CoMg₁₄Y (space group Pm, #6) | DFT (r2SCAN) | net moment 0.00 μB per atom
GaRh₂Ta (space group I4/mmm, #139) | DFT (r2SCAN) | electrons per atom (filled shells, Ga 4p) 2.4 | band centre from the Fermi level (filled shells, Ga 4p) -4.21 eV
Cd₂In₂O₅ (space group R3m, #160) | DFT (r2SCAN) | volume 14.7 Å³ per atom
4H-metallic silver (space group P6₃/mmc, #194) | DFT (r2SCAN) | shear modulus 29 GPa | Young's modulus 80 GPa [measured: Ag (Fm-3m): shear modulus = 27 GPa (approximate); Ag (fcc, Fm-3m): Young's modulus = 75 GPa]
Rh₂W (space group Pnma, #62) | DFT (r2SCAN) | field gradient Vzz (W) 3.54 ×10²¹ V/m² | field gradient's asymmetry (W) 0.45
SrCuZnGaS4 (space group P31) | DFT (r2SCAN) | shear modulus 30 GPa | Young's modulus 78 GPa
CoNi₅S₈ (space group F-43m, #216) | hybrid DFT (HSE06) | calculated band gap 0.00 eV
Sc2Ni2Rh4B (space group I4/mmm) | DFT (r2SCAN) | quadrupole coupling size (Ni) 2.27 MHz | highest NQR line (Ni) 1.14 MHz | field gradient Vzz (Rh) -5.91 ×10²¹ V/m² | field gradient's asymmetry (Rh) 0.51 | field gradient Vzz (B) 0.37 ×10²¹ V/m² | field gradient's asymmetry (B) 0.00